Calculated properties

Calculations on holes in Ba4Zn3F14 (P-62m) with r²SCAN + SOC (remark: The holes are so heavy that they may hop rather than move in bands, which the calculation assumes) yield a Seebeck coefficient at 900 K (doping 1e+18 per cm³) of 908 μV/K, a Seebeck coefficient at 900 K (doping 1e+19 per cm³) of 710 μV/K, a Seebeck coefficient at 900 K (doping 1e+20 per cm³) of 511 μV/K and a Seebeck coefficient at 900 K (doping 1e+21 per cm³) of 307 μV/K.

With r2SCAN, we obtain for Sr2InNbO6 (#14) (for T = 600 K) a lattice thermal conductivity (a) of 2.1 W/(m K), a lattice thermal conductivity (b) of 2.0 W/(m K) and a lattice thermal conductivity (c) of 2.1 W/(m K).

With r²SCAN+rVV10, we obtain for Sn4SbAsTe2 (P2/m) a band centre from the Fermi level (filled shells, Sb 5p) of -3.12 eV, an electrons per atom (filled shells, As 4s) of 1.7, a band centre from the Fermi level (filled shells, As 4s) of -10.71 eV, an electrons per atom (filled shells, As 4p) of 3.6, a band centre from the Fermi level (filled shells, As 4p) of -3.02 eV and an electrons per atom (filled shells, Te 5s) of 1.8.

With r2SCAN, we obtain for SrIr3Cu2 (#191) a states at the Fermi level of 0.67 per eV per atom.